Computed values

Q: What does r2SCAN meta-GGA give for Cu₉Gd₂Mn₂Ni₆ in R-3m?
A: The volume of the unit cell (hexagonal axes) is 754.1 Å³ and the number of atoms in the cell is 57.

Task: estimate the r2SCAN+U result for MnO₆Pb₂Re in P2/c.
Answer: volume of the unit cell 264.4 Å³ and number of atoms in the cell 20

Task: estimate the r2SCAN meta-GGA result for β-Ca2SiO4 in P21/c.
Answer: volume of the unit cell (Z = 4) 343.0 Å³ and volume per atom 12.25 Å³

Q: What does r2SCAN+U give for HfNi₂O₄ in P-4m2?
A: The volume of the unit cell is 863.9 Å³, the number of formula units Z is 11 and the volume per atom is 11.22 Å³.

Q: What does r2SCAN+SOC give for Hf₃O₈Sn in I-42m?
A: The volume of the unit cell (24 atoms) is 269.0 Å³ and the volume per atom is 11.21 Å³.

Task: estimate the DFT (PBEsol) result for beta-AlCuO₂.
Answer: volume of the unit cell (Z = 4) 174.5 Å³

Q: What does HSE06 hybrid DFT give for Be₂O₃Sr₃Te₂ in R32?
A: The volume of the unit cell (hexagonal axes) is 680.7 Å³ and the number of formula units Z is 3.

Q: What does AM05 give for Mg3HgS3Se in Cm?
A: The volume of the unit cell is 389.1 Å³ and the number of formula units Z is 2.

Q: What does DFT (PBEsol) give for Y5Nb2O12 in C2/m?
A: The volume of the unit cell is 499.9 Å³ and the number of formula units Z is 2.

Q: What does MACE-MPA-0 (machine-learned potential) give for OSc₃ in P6₃22?
A: The volume of the unit cell is 142.1 Å³ and the number of formula units Z is 2.

Q: What does HSE06 hybrid DFT give for TiB4O8 in Pnma?
A: The volume of the unit cell is 424.8 Å³ and the number of atoms in the cell is 52.

Task: estimate the r2SCAN+rVV10 result for AsYYb in I4/mmm.
Answer: volume of the unit cell 285.4 Å³ and number of atoms in the cell 12

Task: estimate the r2SCAN+U result for Ge₄MnO₁₂Tm₂ in Cmme.
Answer: volume of the unit cell 957.6 Å³ and number of atoms in the cell 76

Q: What does HSE06 hybrid DFT give for C₂GaNiW₄ in P-6m2?
A: The volume of the unit cell (Z = 1) is 102.4 Å³.

Task: estimate the r2SCAN meta-GGA result for CaFN₄PY₂ in I4/mcm.
Answer: volume of the unit cell (Z = 4) 436.0 Å³

Task: estimate the r2SCAN meta-GGA result for B₆CeCo₆Ni₆ in R-3m.
Answer: volume of the unit cell (hexagonal axes, Z = 3) 570.0 Å³ and volume per atom 10.00 Å³

Task: estimate the DFT (PBEsol) result for HfN₄Zr₂ in I-42d.
Answer: volume of the unit cell (28 atoms) 431.6 Å³

Q: What does r2SCAN meta-GGA give for As₂BaHfO₈ in C2/m?
A: The volume of the unit cell (24 atoms) is 380.1 Å³ and the volume per atom is 15.84 Å³.

Q: What does r2SCAN meta-GGA give for FeMoO₅Rb in P2₁?
A: The volume of the unit cell is 314.1 Å³ and the number of atoms in the cell is 16.

Task: estimate the DFT (PBEsol) result for CdCsCuS₂ in Cmme.
Answer: volume of the unit cell (Z = 4) 521.2 Å³ and volume per atom 26.06 Å³

Task: estimate the r2SCAN+U result for F₅SrTi in P2₁/c.
Answer: volume of the unit cell (Z = 8) 767.8 Å³

Task: estimate the r2SCAN+rVV10 result for Ge₄Se₃Te in R-3m.
Answer: volume of the unit cell (hexagonal axes) 1200 Å³, number of atoms in the cell 48 and volume per atom 25.01 Å³

Q: What does r2SCAN meta-GGA give for AlIn₃Sc₈Se₄ in R-3m?
A: The volume of the unit cell (hexagonal axes) is 1064 Å³ and the number of formula units Z is 3.

Q: What does PET-OMAD-S (machine-learned potential) give for Ge₅Si in P-4m2?
A: The volume of the unit cell (12 atoms) is 266.9 Å³.

Task: estimate the r2SCAN meta-GGA result for F₅InPd in C222₁.
Answer: volume of the unit cell (Z = 4) 394.2 Å³

Q: What does DFT (PBEsol) give for Al₂As₄Ga₄PSb in C2?
A: The volume of the unit cell is 557.4 Å³ and the number of atoms in the cell is 24.

Q: What does r2SCAN meta-GGA give for MnPd₃Zn₂ in Cmmm?
A: The volume of the unit cell is 341.3 Å³ and the number of formula units Z is 4.

Q: What does MACE-MPA-0 (machine-learned potential) give for BiIn₂Sb in P2₁/m?
A: The volume of the unit cell is 251.8 Å³ and the number of atoms in the cell is 8.

Task: estimate the DFT (PBEsol) result for VMoN in P4/nmm.
Answer: volume of the unit cell 64.95 Å³, number of formula units Z 2 and volume per atom 10.82 Å³

Q: What does DFT-LDA give for Pb₂S₃SeSn₂ in R-3m?
A: The volume of the unit cell (hexagonal axes) is 586.1 Å³ and the number of formula units Z is 3.

Q: What does r2SCAN+D3(BJ) give for Bi3InS2Te4 in R3m?
A: The volume of the unit cell (hexagonal axes) is 919.2 Å³, the number of formula units Z is 3 and the volume per atom is 30.64 Å³.

Task: estimate the r2SCAN meta-GGA result for Cu₂Ni₂Sc₃ in C2/m.
Answer: volume of the unit cell (14 atoms) 222.2 Å³ and volume per atom 15.87 Å³